Simulation summary

According to r2SCAN with spin–orbit coupling, conduction electrons in Ba2Zr3O8 (space group C2/m) has a maximum power factor divided by relaxation time at 300 K with a Seebeck coefficient magnitude of at least 100 μV/K of 7.0 ×10¹⁰ W/(m K² s).

According to r2SCAN shifted to the HSE06 gap, Li4PtCrO6 (space group C2) has a static refractive index n(0) of 2.33, an electronic contribution to the dielectric constant of 5.42, a refractive index n (λ = 589 nm) of 2.75, a long-wavelength Δn of 0.244, a birefringence Δn at 589 nm of 0.793 and an energy at which direct absorption first reaches 1 per micrometre of 1.96 eV.